{"formula": "LiTaO3", "sg": "P4mm, no. 99", "xc": "r2SCAN", "remark": "has imaginary modes", "most negative vibrational frequency of the lattice [cm-1]": -83, "largest phonon frequency in the Brillouin zone [cm-1]": 986, "highest zone-centre LO frequency [cm-1]": 927}
{"formula": "ordered Cd0.75Zn0.25S0.25Se0.75", "sg": "P3m1, no. 156", "xc": "PBE0-1/3", "calculated smallest direct gap [eV]": 2.797}
{"formula": "KAl2(PO4)2F·4H2O", "sg": "Pba2, no. 32", "case": "holes", "xc": "HSE06 + SOC", "remark": "The holes are so heavy that they may hop rather than move in bands, which the calculation assumes", "peak thermoelectric power factor per relaxation time at 300 K [×10¹⁰ W/(m K² s)]": 5.2, "peak thermoelectric power factor per relaxation time at 600 K [×10¹⁰ W/(m K² s)]": 5.7, "peak thermoelectric power factor per relaxation time at 900 K [×10¹⁰ W/(m K² s)]": 5.8}
{"formula": "Y2Ni3RhGa4 (001)", "sg": "P-4m2, no. 115", "case": "outermost layer Ni, subsurface 2 Ga", "xc": "r2SCAN", "work function Φ [eV]": 4.20}
{"formula": "Zr3V2CrAs3", "sg": "I4/mmm, no. 139", "xc": "PBEsol", "total magnetic moment per atom [μB per atom]": 0.00}
{"formula": "Lu(SeO3)F", "sg": "P21/m", "case": "F on O's site, site 2e at 0.08 0.25 0.47", "xc": "r2SCAN with HSE06 band edges", "(+1/0) level relative to the valence band maximum [eV]": 2.24, "(+1/0) level's depth below the conduction band minimum [eV]": 3.17, "(0/−1) level relative to the valence band maximum [eV]": 3.26, "(0/−1) level's depth below the conduction band minimum [eV]": 2.15}
{"formula": "Ba2ZnO3", "sg": "C2/c", "case": "Eu on Ba's site, site 8f at 0.24 0.1 0.93", "xc": "r2SCAN with HSE06 band edges", "N_unpaired (q = +1)": 6, "N_unpaired (q = 0)": 7}
{"formula": "Hf3N2O3", "sg": "Cm", "case": "Se substituting for N (site 1 of 4), 1 in 8", "xc": "PBEsol", "remark": "doubtful: two programs disagree under PBEsol", "ΔE_sub [eV]": 3.43}
{"formula": "TlIrCl6", "sg": "C2, no. 5", "xc": "r2SCAN + SOC", "spin-orbit-induced spin splitting in the valence band [meV]": 100, "energy separation of the spin-split conduction bands [meV]": 35, "spin-splitting coefficient α for conduction electrons [eV Å]": 0.26}
{"formula": "CuIn5Se8", "sg": "P-42m, no. 111", "xc": "r2SCAN+rVV10 and r2SCAN", "electron polaron coupling constant α": 0.334, "electron polaron stabilization energy [meV]": 7.0, "effective mass of the electron polaron [m_e]": 0.12, "average longitudinal optical (LO) phonon energy [meV]": 21}
{"formula": "As2O5 (112)", "sg": "Pnma, no. 62", "xc": "r2SCAN+rVV10", "remark": "perhaps lowered by a distortion", "surface formation energy [J m⁻²]": 0.95}
{"formula": "ordered BeGeAs1.5P0.5", "sg": "C2, no. 5", "case": "mobile electrons", "xc": "HSE06 + SOC", "thermopower at 300 K for a doping level of 1e+18 cm⁻³ [uV/K]": -420, "thermopower at 300 K for a doping level of 1e+19 cm⁻³ [uV/K]": -232, "thermopower at 300 K for a doping level of 1e+20 cm⁻³ [uV/K]": -90, "thermopower at 300 K for a doping level of 1e+21 cm⁻³ [uV/K]": -37}